Within DFT-r2SCAN, AlAuSr [P213, #198] is found to have a modulus of the aluminum nuclear quadrupole coupling e²Qq/h of 13.0 MHz and a highest pure quadrupole resonance frequency of aluminum of 3.90 MHz.

CeGaRbS4 [P21/m, #11] was studied in r2SCAN+rVV10, where its modulus of the gallium nuclear quadrupole coupling e²Qq/h equals 13.3 MHz and its highest pure quadrupole resonance frequency of gallium equals 7.07 MHz.

As2Ba4Cl [R-3m, #166] was studied in r2SCAN+rVV10, where its modulus of the chlorine nuclear quadrupole coupling e²Qq/h equals 3.44 MHz and its highest pure quadrupole resonance frequency of chlorine equals 1.72 MHz.

PdTiZn [P63/mmc, #194] was studied in DFT-r2SCAN, where its modulus of the palladium nuclear quadrupole coupling e²Qq/h equals 118 MHz, its highest pure quadrupole resonance frequency of palladium equals 35.5 MHz, its electric field gradient Vzz at Zn equals 4.07 ×10²¹ V/m², its ηQ(Zn) equals 0.02, its modulus of the zinc nuclear quadrupole coupling e²Qq/h equals 12.0 MHz and its highest pure quadrupole resonance frequency of zinc equals 3.60 MHz.